{"compound": "Rb2NaLiBr4", "space_group": "P4mm", "method": "LDA", "effective mass of electrons [m₀]": 0.35}
{"compound": "C5H9GdN2O8", "space_group": "C2221", "method": "r²SCAN+rVV10", "effective mass of electrons [m₀]": 20.00}
{"compound": "TaRhPb", "space_group": "F-43m", "method": "r²SCAN", "effective mass of electrons [m₀]": 0.29}
{"compound": "Mg2SCl2", "space_group": "P-3m1", "method": "r²SCAN+rVV10", "effective mass of electrons [m₀]": 0.51}
{"compound": "Zn2Sb2O7", "space_group": "C2/m", "method": "GGA-PBEsol", "effective mass of electrons [m₀]": 0.26}
{"compound": "BaCuAs", "space_group": "P213", "method": "AM05", "effective mass of electrons [m₀]": 0.54}
{"compound": "C4H16N2O10", "space_group": "P-1", "method": "r²SCAN+rVV10", "effective mass of electrons [m₀]": 3.30}
{"compound": "Mg3ZnSe4", "space_group": "P-43m", "method": "AM05", "effective mass of electrons [m₀]": 0.17}
{"compound": "C5H9Cl2N3", "space_group": "P21/c", "method": "r²SCAN+rVV10", "effective mass of electrons [m₀]": 6.50}
{"compound": "Sr5(BO3)3Cl", "space_group": "C2221", "method": "r²SCAN", "effective mass of electrons [m₀]": 0.59}
{"compound": "Ba3HfMn2O9", "space_group": "P3m1", "method": "GGA-PBEsol", "remark": "doubtful", "effective mass of electrons [m₀]": 0.59}
{"compound": "BaNb2O3(PO4)2", "space_group": "R-3m", "method": "r²SCAN", "effective mass of electrons [m₀]": 1.10}